According to r²SCAN+SOC, Y-site Lu in Y2Pt9Sb (space group #123) (1 in every 4 substituted) has a N(E) within ~0.4 eV of E_F of 0.482 states/eV per atom.
At the r²SCAN+U level, Ca3Mn2Si3O12 (space group #88) (at 300 kelvin) shows a κ_lat (a axis) of 2.9 W m⁻¹ K⁻¹, a phonon thermal conductivity along b of 2.9 W m⁻¹ K⁻¹ and a lattice thermal conductivity along [001] of 2.7 W m⁻¹ K⁻¹.